crystal & space group & theory & resistivity ρ at 300 K [μΩ cm] \\
\hline
Li3CoNi3Al7 & R3m & DFT-r2SCAN & 10 \\